1. orthorhombic MgBa₂As₂ [Cmc2₁], Hᵢ defect: r2SCAN+rVV10 with HSE06 band edges (−1/+1) CTL above the VBM 0.72 eV, (−1/+1) CTL below the CBM 0.74 eV
2. monoclinic ZrO₂ [P2₁/c], nearest-neighbor C_O–C_O pair: HSE06 hybrid DFT (remark: C_O–C_O(+6) may not be converged; a level of C_O–C_O may be missing) (+4/+6) CTL above the VBM 1.72 eV, (+4/+6) CTL below the CBM 3.48 eV